Computed values

* trigonal Ca2MgS3 (space group P-3m1), temperature: 300, grain: 20: Boltzmann equation in r2SCAN directionally averaged lattice thermal conductivity κ_L at 300 K from the r2SCAN phonon BTE 8.85 W/m-K, lattice thermal conductivity along the least conductive direction at 300 K (BTE, r2SCAN) 8.22 W/m-K, r2SCAN Boltzmann-transport lattice thermal conductivity anisotropy (highest/lowest direction) at 300 K 1.23, mean fractional phonon linewidth at T = 300 K from r²SCAN Boltzmann transport calculations 1.29 %, off-diagonal share of the lattice thermal conductivity at 300 K from r2SCAN Boltzmann transport 4.23 %, average lattice thermal conductivity at 300 K for a grain size of 20 nm (r2SCAN) 4.7 W/m-K
* monoclinic SbTe2 (space group P21/c), temperature: 300: Boltzmann equation in r2SCAN+rVV10 directionally averaged lattice thermal conductivity κ_L at 300 K from the r2SCAN phonon BTE 1.01 W/m-K, lattice thermal conductivity along the least conductive direction at 300 K (BTE, r2SCAN) 0.29 W/m-K, r2SCAN Boltzmann-transport lattice thermal conductivity anisotropy (highest/lowest direction) at 300 K 6.95, mean fractional phonon linewidth at T = 300 K from r²SCAN Boltzmann transport calculations 3.22 %, off-diagonal share of the lattice thermal conductivity at 300 K from r2SCAN Boltzmann transport 14.63 %
* hexagonal MgSi8C8 (space group P-6m2), temperature: 300: Boltzmann equation in r2SCAN directionally averaged lattice thermal conductivity κ_L at 300 K from the r2SCAN phonon BTE 91.17 W/m-K, mean fractional phonon linewidth at T = 300 K from r²SCAN Boltzmann transport calculations 0.24 %, off-diagonal share of the lattice thermal conductivity at 300 K from r2SCAN Boltzmann transport 1.25 %
* tetragonal GaAl3N4 (space group I-42m), temperature: 300: Boltzmann equation in r2SCAN directionally averaged lattice thermal conductivity κ_L at 300 K from the r2SCAN phonon BTE 107.62 W/m-K, smallest principal value of the lattice thermal conductivity tensor at 300 K calculated with the r²SCAN functional 104 W/m-K, r2SCAN Boltzmann-transport lattice thermal conductivity anisotropy (highest/lowest direction) at 300 K 1.05, mean fractional phonon linewidth at T = 300 K from r²SCAN Boltzmann transport calculations 0.25 %, off-diagonal share of the lattice thermal conductivity at 300 K from r2SCAN Boltzmann transport 0.25 %